With DFT (r2SCAN), we obtain for CrV3Se6 (P-1) (temp. 300 K) a phonon thermal conductivity (κ_ph) of 1.8 W m-1 K-1, a monoisotopic lattice thermal conductivity of 1.9 W m-1 K-1, a κ_L at 100 nm grain size of 1.5 W m-1 K-1, a lattice thermal diffusivity α_L of 0.96 mm²/s, a C_V/V of 1.92 MJ/(m³ K) and a heat-capacity-weighted phonon–phonon linewidth in per cent of frequency of 3.0. With r2SCAN+rVV10, we obtain for GeTe3 (Pmm2) an average partial charge on germanium by Bader partitioning of 0.38 e and an average partial charge on tellurium by Bader partitioning of -0.13 e. With r2SCAN+U, we obtain for BaV10O15 (Cmce) a shear modulus of 91.2 GPa, a Young's modulus (Y) of 233 GPa, a ν of 0.28, a density ρ of 5.24 g/cm3, a bulk modulus (K) of 174 GPa and a universal anisotropy index (5G_V/G_R + K_V/K_R − 6) of 0.10. With r2SCAN+rVV10, we obtain for YPt3(100) on a SrBi2Ta2O9(100) substrate (remark: this method failed a lab check: work of separation) an ideal work of separation of 2.52 J/m^2. Calculations on the 99Ru Mössbauer spectrum of Ru3Al2B2 (Cmmm) with DFT (r2SCAN) yield a mean isomer shift δ with respect to metallic ruthenium of -0.48 mm/s. With r2SCAN+rVV10, we obtain for SrSn3S4 (Pm) an electron occupation of the 5s subshell per tin atom of 1.8, a centre of gravity of the occupied Sn 5s states with respect to the top of the valence band of -5.62 eV, an electron occupation of the 5p subshell per tin atom of 1.8, an electron occupation of the 3p subshell per sulfur atom of 4.8 and a centre of gravity of the occupied S 3p states with respect to the top of the valence band of -2.87 eV. Calculations on Na2Sc2VO6 (C2/m) with r2SCAN+U yield a d_NN(V–O) of 1.87 angstrom, a d_NN(Sc–O) of 2.07 angstrom and a d_NN(Na–O) of 2.36 angstrom. Calculations on RuCo8 (I4/mmm) with MACE-MPA-0 (machine-learned potential) (remark: without LO-TO splitting) yield a maximum zone-center phonon frequency (no LO-TO splitting) of 226 cm-1. Calculations on Sr6Se5 (C2/m) with r2SCAN+rVV10 yield an E_above_hull of 43 meV per atom, a cohesive energy of 4.42 eV/atom and a density ρ of 4.22 g/cm3. With DFT (r2SCAN), we obtain for SbO2F (Cc) a lattice thermal conductivity along the a axis at 300 K from the Boltzmann transport equation with r2SCAN of 13.91 W m-1 K-1, a lattice thermal conductivity along the b axis at 300 K (BTE, r2SCAN) of 9.66 W m-1 K-1, a lattice thermal conductivity along the c axis at 300 K (BTE, r2SCAN) of 11.53 W m-1 K-1, a mean free path above which phonons carry half of the heat at 300 K (Boltzmann transport, r²SCAN) of 39.8 nm, an isotopically pure average lattice thermal conductivity at 300 K (r2SCAN, BTE) of 13.01 W m-1 K-1 and a four-phonon scattering fraction for heat-carrying modes at 300 K from the Boltzmann transport equation with r2SCAN of 4.0 %. With r2SCAN+rVV10, we obtain for Ba2GaBiSb (Pmmn) a shear modulus of 14.1 GPa, a Young's modulus (Y) of 36.4 GPa, a ν of 0.30, a density ρ of 5.93 g/cm3, a bulk modulus (K) of 29.8 GPa and a universal anisotropy index (5G_V/G_R + K_V/K_R − 6) of 0.34. With RPA+ on r2SCAN's orbitals, we obtain for diffusion of C-site As via C vacancies in diamond-cubic C (q=-1) (remark: r2SCAN's barrier changed by -0.77 eV from the smaller supercell to the larger, so it may not be converged in the cell's size; r2SCAN's own value at that k-point differs by 0.66 eV from that with the cell's usual sampling, so the defect's levels disperse or its state differs; this method missed its lab check) a migration energy E_m for 3D transport of 8.60 eV. Calculations on Co3SnN (Fd-3m) with DFT (r2SCAN) yield a total magnetic moment per atom of 0.00 μ_B/atom. With DFT (r2SCAN), we obtain for Pd2Pt2SeS3 (P-4m2) an ε_2 at 3 eV excluding the intraband (Drude) term of 15 and an ε_2 at 5 eV excluding the intraband (Drude) term of 6.1. Calculations on non-crystalline GeLaNbOx (Ge:La:Nb = 38:31:31) with DFT (r2SCAN) (remark: a learned potential made the glass) yield a static dielectric constant ε_0 of 14.530. Calculations on VCrAs2 (Pmc21) with DFT (r2SCAN) yield a formation energy of -0.53 eV/atom.